Simulation summary

## Pb2SBr2 (space group Cmcm)
r2SCAN+rVV10 results
mean Bader atomic volume of lead: 25.8 Å3
mean Bader atomic volume of sulfur: 32.0 Å3
mean Bader atomic volume of bromine: 35.5 Å3

## Sc4NiC2 (space group #63)
r2SCAN results
μ0M: 0.17 T
DOS spin polarization at EF: 61 %

## Ga5Sn (space group #65)
r2SCAN results
mean Bader effective charge QB of Ga: -0.01 e
mean Bader effective charge QB of Sn: 0.03 e

## rhombohedral perovskite cesium germanium bromide(21-31) surface
r2SCAN+rVV10 results
specific surface energy: 0.20 J/m2

## Pd3SeS5 (space group #156)
LDA results
remark: doubtful
average DOS within approximately ±0.2 eV of the Fermi level: 0.395 states/eV per atom

## junction between Sn0.125Ge0.875 and Si0.1875Ge0.71875Sn0.09375 grown on Ge0.9Sn0.1(001)
HSE06 with spin–orbit coupling results
barrier height for electrons going from the first layer to the second layer: 0.246 eV
barrier height for holes going from the first layer to the second layer: 0.148 eV
calculated band gap Eg of the first layer: 0.280 eV
calculated band gap Eg of the second layer: 0.675 eV

## ScRuP (space group #189), mobile holes (h⁺)
HSE06 with spin–orbit coupling results
900 K Seebeck coefficient when doped to 1e+18 carriers per cubic centimeter: -4 uV/K
900 K Seebeck coefficient when doped to 1e+19 carriers per cubic centimeter: -4 uV/K
900 K Seebeck coefficient when doped to 1e+20 carriers per cubic centimeter: -4 uV/K
900 K Seebeck coefficient when doped to 1e+21 carriers per cubic centimeter: -5 uV/K

## C16H12Cl4CuN2O5 (space group #2)
r2SCAN+rVV10 results
per-atom electron population of the occupied N(2p) states: 3.6
N 2p-band center vs. VBM (occupied states): -5.20 eV
per-atom electron population of the occupied H(1s) states: 0.6
H 1s-band center vs. VBM (occupied states): -6.25 eV
per-atom electron population of the occupied Cu(3d) states: 9.2
Cu 3d-band center vs. VBM (occupied states): -1.93 eV

## TaW7(001) surface (space group #123), outermost layer half a plane of TaW, subsurface 2 W
r2SCAN results
outward relaxation of surface Ta atoms relative to the slab center: -0.13 angstrom
outward relaxation of surface W atoms relative to the slab center: -0.24 angstrom

## AgInTeSe (space group #9)
perturbation theory (r2SCAN) results
ion-clamped dielectric constant passed to AMSET: 9.2

## SrRuO4 (space group I41/a)
r2SCAN results
hydrostatic pressure coefficient of the energy gap: -5.5 meV/GPa
calculated dE_g/d ln V: 0.40 eV
calculated change in the smallest direct energy gap per unit volumetric strain: 0.19 eV
logarithmic volume derivative of the magnetic moment: 0.08
bulk modulus of elasticity: 72.7 GPa

## RbSb2 (space group #12), 600 K
r2SCAN+rVV10 results
median MFP of heat-carrying phonons: 4.2 nm
median heat-carrier speed: 1.3 km/s
median lifetime of heat-carrying phonons: 3.0 ps